Simulation summary

When orthorhombic Sc₂Mn₃ (space group #64) is calculated with r2SCAN, the log moment slope with log volume is 1.12 and the hydrostatic bulk modulus is 56.6 GPa.
When tetragonal Pt₂Cu₅Ni (space group #139) (+1% biaxial strain in the (100) plane) is calculated with r2SCAN, the lowest optical phonon at the zone centre (negative if imaginary) is 61.55 cm⁻¹.
We ran PBEsol on monoclinic CdMgZnSSe₂ (space group #9) (+1.5% uniaxial strain along [010], other dimensions held) and found that its lowest optical phonon at the zone centre (negative if imaginary) is 47.08 cm⁻¹, its mean electronic relative permittivity is 6.085 and its long-wavelength refractive index (mean over directions) is 2.467.
When trigonal LiPdGaF₆ (space group #163) is calculated with r2SCAN, the energy above hull is 0.0 meV/atom, the cohesive energy is 4.02 eV/atom and the density is 4.83 g/cm³.
When the (0001) surface of Sr4Mn3Ge3O15 (space group P63/m) (ending in Sr4Ge3O9 over Mn3O6) is calculated with r2SCAN, the work function is 4.71 eV.
When monoclinic Ca₂Al₂Ge₃ (space group #12) is calculated with r2SCAN, the permittivity at 633 nm (ε1) is 13 and the permittivity at 633 nm (ε2) is 11.
We ran r2SCAN+rVV10 shifted to the HSE06 gap on monoclinic K₂Tl₂P₂S₆ (space group #12) and found that its refractive index at long wavelengths is 2.24, its electronic permittivity is 5.04, its refractive index at 589 nm is 2.36, its birefringence at long wavelengths is 0.138, its birefringence at 589 nm is 0.176 and its Abbe number is 14.
We ran r2SCAN+U on LiUF4 (space group C2/c) and found that its energy above hull is 48 meV/atom and its density is 6.51 g/cm³.
We ran r2SCAN on hexagonal ZrZn₂ (space group #194) and found that its interband ε2 (3 eV) is 10 and its interband ε2 (5 eV) is 13.
We ran r2SCAN on Y3ONSe2 (space group C2/m) and found that its electron Frohlich coupling is 2.32, its electron polaron binding is 99 meV, its electron polaron mass is 2.0 m_e, its hole Frohlich coupling is 2.26, its hole polaron binding is 98 meV and its hole polaron mass is 2.2 m_e.
When cubic AlAu₃ (space group #221) is calculated with PET-OMat-S (machine-learned potential), the lowest optical phonon at the zone centre (negative if imaginary) is 23.72 cm⁻¹.
When Hf2Pt2AlBi (space group I-42d) is calculated with r2SCAN, the volume is 21.1 Å³/atom.
When the point defect N_O in rhombohedral Ga₃AlO₆ (space group #148) (site 18f at 0.0 0.3 0.38) is calculated with r2SCAN with HSE06 band edges (remark: further charges may be stable), the unpaired electrons (charge +3) is 0.00, the unpaired electrons (charge +2) is 1, the unpaired electrons (charge +1) is 0.00, the unpaired electrons (charge 0) is 1 and the unpaired electrons (charge -1) is 0.00.
When monoclinic Mg₃Ag₂Au₄ (space group #15) is calculated with r2SCAN, the field gradient Vzz (Ag) is -5.40 ×10²¹ V/m² and the field gradient's asymmetry (Ag) is 0.82.
We ran r2SCAN+rVV10 on KBaAsS3 (space group P21/c) and found that its distance to the next valence band is 0.00 eV.
We ran r2SCAN on trigonal ScLiS₂ (space group #156) (remark: without LO-TO splitting) and found that its top optical phonon is 413 cm-1.